Calculated properties

[DFT (LDA)] omeiite (OsAs2) [Pnnm]: cell volume V (6 atoms) = 99.18 Å³
[DFT (r2SCAN)] Al1 Cu1 Te2 [Fdd2]: unit-cell volume (Z = 8) = 876.6 Å³
[r2SCAN+rVV10] Ir1 Pt1 Sb1 Si1 Sn1 [P2_1]: unit cell volume = 1550 Å³, number of atoms in the cell = 80
[r2SCAN+rVV10] Ca3ZnO [Imma]: unit-cell volume = 437.4 Å³, number of formula units Z = 4, volume per atom = 21.87 Å³
[PET-OMat-S (machine-learned potential)] YAg2 [I4/mmm]: unit-cell volume (Z = 2) = 129.9 Å³, volume per atom = 21.66 Å³
[SCAN] Cs1 O6 Sc1 Se2 [Pnma]: unit cell volume (40 atoms) = 689.2 Å³
[MACE-MPA-0+D3(BJ) (machine-learned potential)] Al2 Ca1 O6 Sn1 [P-3m1]: unit cell volume = 114.7 Å³, number of formula units Z = 1
[DFT (LDA)] Pb2SeTe [P4/nmm]: unit cell volume (8 atoms) = 240.1 Å³
[MACE-MPA-0 (machine-learned potential)] Mo3Pt3Co2 [Pmm2]: unit cell volume (Z = 1) = 115.4 Å³
[DFT (r2SCAN)] Ca1 Hf4 N6 [C2/m]: unit cell volume = 286.0 Å³, number of atoms in the cell = 22, volume per atom = 13.00 Å³
[DFT-PBEsol] BiSc4Te3 [I4/mmm]: unit cell volume (16 atoms) = 397.8 Å³
[DFT (r2SCAN)] Al1 Lu1 Si1 [Cmcm]: unit-cell volume (Z = 4) = 220.1 Å³, volume per atom = 18.34 Å³
[hybrid DFT (HSE06)] Bi7 Na8 O24 Sb1 [R3]: unit cell volume (hexagonal axes) = 1706 Å³, number of atoms in the cell = 120
[DFT-PBEsol] Na6LiAuS4 [C2/m]: unit cell volume (24 atoms) = 546.0 Å³
[SevenNet-l3i5 (machine-learned potential)] KLiTaNbO6 [C2]: unit-cell volume = 288.7 Å³, number of formula units Z = 2, volume per atom = 14.43 Å³
[r2SCAN+D3(BJ)] antifluorite Na2Se [Fm-3m]: unit-cell volume (12 atoms) = 304.0 Å³
[DFT (r2SCAN)] PtN2 [Pa-3]: volume of the conventional unit cell = 112.0 Å³, number of formula units Z = 4
[r2SCAN+rVV10] Zn2(PO4)(OH) [P-1]: unit-cell volume (Z = 2) = 190.8 Å³
[DFT-PBEsol] K2 Li2 Te4 Zr1 [C222]: unit cell volume (18 atoms) = 595.5 Å³, volume per atom = 33.09 Å³
[PET-OMat-S (machine-learned potential)] orthorhombic LuNiO3: conventional cell volume = 209.8 Å³, number of formula units Z = 4, volume per atom = 10.49 Å³
[CHGNet 0.3.0+D3(BJ) (machine-learned potential)] demicheleite-(I) (BiSI) [Pnma]: conventional cell volume = 349.4 Å³, number of atoms in the cell = 12
[DFT-PBE] ordered AlAs0.5Sb0.5 [R3m]: unit cell volume (hexagonal axes) = 323.2 Å³, number of atoms in the cell = 12
[MACE-MPA-0 (machine-learned potential)] Ac1 K2 La1 S4 [P2/m]: cell volume V (8 atoms) = 244.9 Å³, volume per atom = 30.61 Å³
[r2SCAN+rVV10] F4 Sn1 Zn1 [P-1]: cell volume (Z = 2) = 157.9 Å³
[DFT (r2SCAN)] F6 Nb1 V1 [Fm-3m]: unit-cell volume (32 atoms) = 519.4 Å³
[DFT (LDA)] Se2 Ti1 [R-3m]: unit cell volume (hexagonal axes, 9 atoms) = 186.0 Å³
[WC] K2PdF3Cl [Amm2]: unit-cell volume (Z = 2) = 277.1 Å³
[hybrid DFT (HSE06)] InNi2Al [P4/mmm]: cell volume (4 atoms) = 53.80 Å³
[DFT (r2SCAN)] Co2 Gd1 S1 [P4mm]: conventional cell volume = 261.9 Å³, number of atoms in the cell = 16, volume per atom = 16.37 Å³
[PET-OMat-S (machine-learned potential)] A15 Mo3Ir: unit cell volume (Z = 2) = 123.8 Å³
[DFT (r2SCAN)] Hf3PbN [Cmcm]: conventional cell volume (Z = 4) = 370.4 Å³
[PBE+D3] Ag2 Cr1 O4 [Pnma] (remark: D3 may have made this false): unit cell volume = 387.2 Å³, number of formula units Z = 4